CaV2O6 (calcium vanadium oxide) (space group C2/m, monoclinic), La_Ca by HSE06 → (+/0) level relative to the valence band maximum 3.66 eV, donor ionization energy (+/0) 0.84 eV